Task: estimate the GGA-PBEsol result for AuInTe4 [P-1].
Answer: cell volume (6 atoms) 165.4 Å³

Task: estimate the PET-OMAD-S (machine-learned potential) result for ordered PbS0.5Se0.5 [R-3m].
Answer: unit cell volume (hexagonal axes, 12 atoms) 324.6 Å³

Task: estimate the r²SCAN result for LaIn2O4 [Cmcm].
Answer: cell volume (Z = 4) 401.5 Å³

Task: estimate the GGA-PBEsol result for Cu2ZnGeTe2Se2 [P1].
Answer: unit cell volume (Z = 1) 191.0 Å³

Q: What does SevenNet-0 (machine-learned potential) give for Mg2Zn3O5 [Imm2]?
A: The volume of the unit cell is 247.2 Å³ and the number of formula units Z is 2.

Task: estimate the r²SCAN0 result for AgCuZnSnTe4 [I-4].
Answer: volume of the unit cell 482.1 Å³ and number of formula units Z 2

Q: What does MACE-MPA-0 (machine-learned potential) give for MgCd2CoO4 [Cm]?
A: The cell volume V is 232.8 Å³ and the number of atoms in the cell is 16.

Task: estimate the r²SCAN result for ZnNi(CN)2 [C2/c].
Answer: unit cell volume 365.5 Å³ and number of atoms in the cell 24

Task: estimate the r²SCAN+rVV10 result for Ac3BiTe3 [R3c].
Answer: conventional cell volume (hexagonal axes, 42 atoms) 1512 Å³

Q: What does r²SCAN give for CaNi2Al [P6_3/mmc]?
A: The unit cell volume (Z = 2) is 144.0 Å³.

Q: What does TM give for lithium hexafluorozirconate [P-31m]?
A: The cell volume V (9 atoms) is 97.08 Å³ and the volume per atom is 10.79 Å³.

Task: estimate the HSE06 result for FePtNi10 [C2/m].
Answer: unit cell volume (Z = 2) 282.0 Å³

Q: What does rev-vdW-DF2 give for Ru3HgC [Pm-3m] (remark: doubtful)?
A: The unit cell volume (Z = 1) is 68.20 Å³ and the volume per atom is 13.64 Å³.

Q: What does r²SCAN give for TaRu5 [P-62m]?
A: The conventional cell volume (6 atoms) is 85.14 Å³ and the volume per atom is 14.19 Å³.

Q: What does GGA-PBEsol give for La2O [P4/mmm]?
A: The unit cell volume is 66.09 Å³, the number of formula units Z is 1 and the volume per atom is 22.03 Å³.

Q: What does SevenNet-l3i5 (machine-learned potential) give for Li2CaMgBr6 [R3]?
A: The volume of the unit cell (hexagonal axes, 30 atoms) is 807.2 Å³.